Calculated properties

Formula & Symmetry & Theory & Result \\
\hline
B1 Bi5 Ga3 In1 & R3m, #160 & rMS-RPBEl & unit cell volume (hexagonal axes) 947.5 Å³; number of atoms in the cell 30 \\
Ba1 Ge1 Mg1 & Pnma, #62 & PET-OMAD-S (machine-learned potential) & unit cell volume (Z = 4) 328.8 Å³ \\
Bi1 Ca2 P1 Sr1 & P4/mmm, #123 & MACE-MPA-0 (machine-learned potential) & unit cell volume 161.4 Å³; number of formula units Z 1 \\
Ca1 La1 & P-6m2, #187 & DFT (LDA) & unit cell volume (2 atoms) 69.48 Å³ \\